Formula	Space group	Theory	Result
PaMnFeP2	I-4m2	r2SCAN	unscreened Drude ħω_p 1.64 eV; unscreened plasma energy (minimum over polarisation directions) 1.50 eV; lowest plasmon energy 19.05 eV; solar absorptivity of the opaque material 46 %; T_lum (film thickness 10 nm) 16 %; energy width ΔE of the hyperbolic window 0.00 eV
Tl3La2USe6	No. 12	r²SCAN+rVV10	hull distance 19 meV/atom; E_coh 4.64 eV per atom; theoretical density 7.11 g/cm3; ΔH_f (incl. SOC) -1.448 eV per atom
NiRh3	No. 47	r2SCAN	Im ε_inter at ħω = 0.5 eV 163; Im ε_inter at ħω = 0.75 eV 121; Im ε_inter at ħω = 1 eV 92; Im ε_inter at ħω = 1.25 eV 63; Im ε_inter at ħω = 1.5 eV 51; Im ε_inter at ħω = 2 eV 29
Sr2HfCl8	No. 12	r²SCAN+rVV10	average QTAIM charge of Sr 1.66 e; average QTAIM charge of Hf 2.50 e; average QTAIM charge of Cl -0.73 e
Ca2PdCu4Ge3	P-4m2	r2SCAN	germanium 4p occupation number per atom 3.6; centre of gravity of the occupied Ge 4p states with respect to the Fermi energy -2.94 eV
Cu3TiTe3Se	No. 160	r²SCAN+rVV10	tellurium 5p occupation number per atom 4.5; centre of gravity of the occupied Te 5p states with respect to the Fermi energy -2.62 eV; selenium 4p occupation number per atom 4.7; centre of gravity of the occupied Se 4p states with respect to the Fermi energy -3.14 eV
GaAlAsP	I212121	MPB, on r²SCAN with the gap of HSE06	minimum pitch between two waveguides at 1550 nm 1238 nm
SrEuH2Br2	No. 99	r2SCAN	width of the fully spin-polarized energy window below the VBM 3.01 eV; CBM offset between the two spin channels 0.20 eV